Calculated properties

| Formula | Symmetry | Functional | Result |
|---|---|---|---|
| Ba2SnPbRh2Ge4 | Amm2 | revTPSS | average DOS within approximately ±0.4 eV of the Fermi level 0.420 states/eV per atom |
| Ti5FeRh6 | Immm | r2SCAN | volume 14 Å³/atom |
| ordered Ge0.75Si0.25 | P-4m2 | r2SCAN | mh* (ab plane) 0.24 m0; mh* along c 0.26 m0 |
| CaMg15In4 | P4/mmm | r2SCAN | indium 5s occupation number per atom 1.7; indium 5s band centre (filled states only, Fermi level at zero) -5.59 eV; indium 5p occupation number per atom 3.6; indium 5p band centre (filled states only, Fermi level at zero) -2.46 eV |
| sodium digermanate | C2/m | PBEsol | enthalpy of formation -1.7 eV atom⁻¹ |
| La5Mg4Sn | P4/mmm | r2SCAN | average Bader volume of La 31.1 Å³; average Bader volume of Mg 30.2 Å³; average Bader volume of Sn 39.0 Å³ |
| Mg3Ti4Al | P4/mmm | PBEsol+DMFT | highest long-lived on-site d-electron moment in the paramagnetic (PM) phase 0.416 Bohr magnetons; maximum instantaneous local moment of a d shell 1.838 Bohr magnetons; quasiparticle mass renormalisation 1.391 |
| K2NF7 | P-1 | r2SCAN | distance to the convex hull 29 meV atom⁻¹; cohesion energy 2.68 eV atom⁻¹; density ρ 2.09 g/cc |